We ran r2SCAN on In2YZn9 (space group R-3m) and found that its ħω_p is 5.29 eV, its root mean square (RMS) electron velocity on the Fermi surface is 7.68 ×10⁵ m/s, its ρλ is 14.4 ×10⁻¹⁶ Ω m², its minimum plasma energy ħω_p is 4.47 eV, its largest intraband plasma frequency is 5.66 eV and its ρλ product along the best axis is 12.5 ×10⁻¹⁶ Ω m².